DFT results

Compound  Space group  Theory  Result
tetragonal Ca₂InPO₂  I4/mmm  GGA-PBE  unit cell volume 220.9 Å³; number of formula units Z 2
trigonal MgCd₂O₃  P3m1  GGA-PBEsol  unit cell volume 88.61 Å³; number of formula units Z 1
Ti₂CSn MAX phase  -  WC  unit cell volume (Z = 2) 118.0 Å³; volume per atom 14.75 Å³
hexagonal Ti₄AgC₂Sb  P-6m2  vdW-DF-cx  unit cell volume (8 atoms) 114.1 Å³
monoclinic SbBrF₂  C2  PBE+D3  unit cell volume (32 atoms) 790.7 Å³
monoclinic La₃PS₂  C2/m  r2SCAN+D4  unit cell volume 313.1 Å³; number of atoms in the cell 12
monoclinic CoRh₂  Cm  r²SCAN  unit cell volume (Z = 4) 156.5 Å³
orthorhombic SnZnO₂  Pmma  rev-vdW-DF2  unit cell volume 145.0 Å³; number of formula units Z 2
NdYNBr3  C2/m  r2SCAN+rVV10  unit cell volume (24 atoms) 641.8 Å³; volume per atom 26.74 Å³
orthorhombic MgIrRuNiC  Pmmm  GGA-PBEsol  unit cell volume (5 atoms) 61.46 Å³; volume per atom 12.29 Å³
monoclinic TiIn₃N₄  Pm  GFN1-xTB (tight binding)  unit cell volume 118.4 Å³; number of formula units Z 1; volume per atom 14.80 Å³
trigonal Zn₂STe  P3m1  GGA-PBEsol  unit cell volume 93.84 Å³; number of formula units Z 1; volume per atom 23.46 Å³
rhombohedral ScTa₃N₆  R3  r²SCAN  unit cell volume (hexagonal axes) 351.0 Å³; number of formula units Z 3
orthorhombic BaPb₂O₃  Immm  r2SCAN+rVV10  unit cell volume 223.1 Å³; number of formula units Z 2
monoclinic LaC₂BrO₆  C2/c  r2SCAN+rVV10  unit cell volume (Z = 4) 576.4 Å³
rhombohedral Sb₂Po₂Te  R-3m  r2SCAN+D4  unit cell volume (hexagonal axes, Z = 3) 513.0 Å³; volume per atom 34.20 Å³